First-principles data

Q: What does DFT (r2SCAN) give for HfNiPd2 (#123)?
A: The abs. cross section per particle volume (small sphere in water, 400–700 nm) is 7.4 μm²/μm³ and the abs. cross section per particle volume (small sphere in water, 700–1350 nm) is 1.3 μm²/μm³.

Task: estimate the DFT (r2SCAN) result for CaNiPdAl5 (#44).
Answer: abs. cross section per particle volume (small sphere in water, 400–700 nm) 15 μm²/μm³ and abs. cross section per particle volume (small sphere in water, 700–1350 nm) 5.6 μm²/μm³

Q: What does DFT (r2SCAN) give for Fe4Pt (I4/m)?
A: The abs. cross section per particle volume (small sphere in water, 400–700 nm) is 16 μm²/μm³ and the abs. cross section per particle volume (small sphere in water, 700–1350 nm) is 4.6 μm²/μm³.

Q: What does DFT (r2SCAN) give for MgAg6Zn5 (#71)?
A: The abs. cross section per particle volume (small sphere in water, 400–700 nm) is 21 μm²/μm³ and the abs. cross section per particle volume (small sphere in water, 700–1350 nm) is 0.66 μm²/μm³.